First-principles data

Compound	Space group	Theory	Result
PtIr3Ti4Ge4	P-43m	DFT-r2SCAN	volume of the unit cell (Z = 1) 209.1 Å³
Cu4Ni2Sc	Pnma	DFT-PBE	volume of the unit cell 370.7 Å³; number of formula units Z 4